hexagonal DyCuPb (P6₃/mmc); DFT (r2SCAN); density of states at the Fermi energy: 0.29 per eV per atom
orthorhombic Y₂Ag₂Ge₃ (Cmcm); DFT (r2SCAN); density of states at the Fermi energy: 0.24 per eV per atom
rhombohedral Hf₃MoFe₈ (R3m); DFT (r2SCAN); density of states at the Fermi energy: 0.55 per eV per atom
PbMnIn4S8 (R3m); DFT (r2SCAN); density of states at the Fermi energy: 0.11 per eV per atom
tetragonal La₂MgNi₄Si₃ (P4̄m2); DFT (r2SCAN); density of states at the Fermi energy: 0.54 per eV per atom
tetragonal Y₅Pd₂Bi (I4/mcm); DFT (r2SCAN); density of states at the Fermi energy: 0.71 per eV per atom
tetragonal Sc₂Ga₉Al (P4/mmm); DFT (r2SCAN); density of states at the Fermi energy: 0.44 per eV per atom
Pd4Pt2In (C2/m); DFT (r2SCAN); density of states at the Fermi energy: 0.81 per eV per atom
monoclinic Pd₈SbSe₂ (C2/m); DFT (r2SCAN); density of states at the Fermi energy: 0.44 per eV per atom
hexagonal YbIr₃B₂ (P6/mmm); DFT (r2SCAN); density of states at the Fermi energy: 0.76 per eV per atom
monoclinic MnPd₆Ag₃ (P2₁/m); DFT (r2SCAN); density of states at the Fermi energy: 0.39 per eV per atom
Hf2Ni3Au (P4mm); DFT (r2SCAN); density of states at the Fermi energy: 0.37 per eV per atom
orthorhombic Zr₅Ru₆Sn (Immm); DFT (r2SCAN); density of states at the Fermi energy: 0.14 per eV per atom
orthorhombic BaPd₂Ge₂ (Cmcm); DFT (r2SCAN); density of states at the Fermi energy: 0.28 per eV per atom
orthorhombic V₁₄CrIr (Cmmm); DFT (r2SCAN); density of states at the Fermi energy: 1.17 per eV per atom
MgCr2Ir3 (P4/mmm); DFT (r2SCAN); density of states at the Fermi energy: 0.68 per eV per atom